First-principles data

* cubic SrRuO3 (Pm-3m): GGA-PBEsol volume of the unit cell (Z = 1) 59.88 Å³, volume per atom 11.98 Å³
* TaAlB (Cmcm, no. 63): r²SCAN volume of the unit cell 149.3 Å³, number of formula units Z 4, volume per atom 12.44 Å³
* CrTiO₄(SO₄) (P1, no. 1): r²SCAN unit-cell volume 486.1 Å³, number of atoms in the cell 33
* CsMg₄P₃ (P4/mmm, no. 123): PET-OMat-S (machine-learned potential) unit-cell volume (Z = 1) 205.0 Å³
* TmAuSi (P6̄m2, no. 187): r²SCAN unit cell volume 115.7 Å³, number of formula units Z 2
* ordered In₀.₅Ga₀.₅N (Cm, no. 8): MACE-MPA-0 (machine-learned potential) conventional cell volume (16 atoms) 220.2 Å³
* matlockite-type BaFI (P4/nmm): GGA-PBEsol conventional cell volume 166.4 Å³, number of atoms in the cell 6
* wurtzite CdSe: GGA-PBE unit-cell volume 118.3 Å³, number of atoms in the cell 4, volume per atom 29.59 Å³